We ran r2SCAN+rVV10 on P63/mmc Zn(10-10) on Pnma CuSbS2(001) (remark: this method failed a lab check: work of separation) and found that its work of separation is 0.820 J/m².

We ran DFT (r2SCAN) on AgNiLa (space group Cmcm, #63) and found that its electron phonon coupling lambda is 0.52, its three lowest branches share of lambda is 24 %, its superconducting temperature is 0.89 K, its superconducting temperature anisotropic is 0.94 K, its superconducting temperature by McMillan's formula is 1.0 K and its superconducting temperature by Allen and Dynes formula is 1.0 K.

We ran DFT (r2SCAN) on HfMg4Sc (space group P4/mmm, #123) and found that its largest spin moment within a sphere is 0.35 μB.

When Cs2Se2S (space group Pmc21, #26) is calculated with DFT (r2SCAN), the volume is 37.5 Å³ per atom.

We ran r2SCAN shifted to the HSE06 gap on VBa3O6 (space group Cmc21, #36) and found that its refractive index at long wavelengths is 2.18, its electronic permittivity is 4.77, its birefringence at long wavelengths is 0.848, its birefringence at 589 nm is 0.980, its onset of direct absorption at 1 per μm is 1.22 eV and its computed onset above band gap is 0.10 eV.

When Al2AuNiLa (space group P4/nmm, #129) is calculated with DFT (r2SCAN), the interband ε2 (0.5 eV) is 83, the interband ε2 (0.75 eV) is 51, the interband ε2 (1 eV) is 32, the interband ε2 (1.25 eV) is 21, the interband ε2 (1.5 eV) is 16 and the interband ε2 (2 eV) is 13.

When Bi3Se4Br (space group C2/m) is calculated with r2SCAN shifted to the HSE06 gap + SOC, the computed onset above band gap is 0.18 eV, the onset of direct absorption at 10 per μm is 1.76 eV, the direct absorption at 589 nm is 26 per μm and the efficiency of an ideal solar cell 0.5 μm thick by direct absorption is 27.6 %.

We ran DFT (LDA) on a Ruddlesden-Popper Cd2Rb3Cl7(001) slab (13.1 Å slab) and found that its surface electron affinity is 3.64 eV.

When electrons in Ba2Bi2O5 (space group P21/c) is calculated with r2SCAN + SOC, the highest power factor over relaxation time (300 K) is 3.3 ×10¹⁰ W/(m K² s), the highest power factor over relaxation time (600 K) is 8.7 ×10¹⁰ W/(m K² s) and the highest power factor over relaxation time (900 K) is 14 ×10¹⁰ W/(m K² s).

We ran hybrid DFT (HSE06) on Ti on Al's site next to interstitial H in wurtzite AlN (space group P63mc) and found that its metastable transition level above valence band (+2/+1) is 2.62 eV, its metastable transition level below conduction band (+2/+1) is 2.98 eV, its metastable transition level above valence band (+1/0) is 1.94 eV and its metastable transition level below conduction band (+1/0) is 3.66 eV.

When WMnSr2O6 (space group C2/m, #12) is calculated with r2SCAN+U, the mean spins with what they induce (Mn) is 5 μB.

When Be2ZnSe3 (space group Cc, #9) is calculated with DFT (r2SCAN) (remark: signs depend on the cell's orientation), the piezoelectric stress coefficient (e31) is -0.09 C/m², the piezoelectric stress coefficient (e32) is -0.11 C/m², the piezoelectric stress coefficient (e33) is 0.18 C/m² and the piezoelectric stress coefficient (e35) is 0.00 C/m².

When SbO5P (space group C2/c, #15) is calculated with DFT (r2SCAN), the electron Frohlich coupling is 2.13, the electron polaron binding is 162 meV, the electron polaron mass is 0.96 m_e and the mean longitudinal polar phonon is 74 meV.

When V_N in AlIn2N3 (space group Cmc21, #36) (Wyckoff site 8b, x = 0.15, y = 0.18, z = 0.6) is calculated with r2SCAN with HSE06 band edges, the emission width at 300 K (electron capture at charge +2) is 0.46 eV.

When Ce2SnBr8 (space group C2/m) is calculated with r2SCAN+rVV10, the electrons per atom (filled shells, Br 4p) is 5.3 and the band centre from the valence band top (filled shells, Br 4p) is -2.97 eV.

We ran DFT (r2SCAN) on CaAsO2I (space group P21/m) and found that its energy above hull is 37 meV/atom, its cohesive energy is 4.27 eV/atom, its density is 4.42 g/cm³ and its formation energy with spin-orbit coupling is -1.887 eV/atom.